PET-MAD-S 1.6 (machine-learned potential) run on monoclinic Co2GeSi (space group P2_1) finished: cell volume = 89.51 Å³, number of formula units Z = 2, volume per atom = 11.19 Å³
DFT-r2SCAN run on orthorhombic LaSeS (space group Pnma) finished: cell volume (Z = 8) = 591.4 Å³
DFT-r2SCAN run on monoclinic InAgCu6Ni4Sn4 (space group C2/m) finished: cell volume = 471.7 Å³, number of formula units Z = 2
DFT-r2SCAN run on cubic BaCa3Ni (space group Pm-3m) finished: cell volume = 187.2 Å³, number of atoms in the cell = 5, volume per atom = 37.43 Å³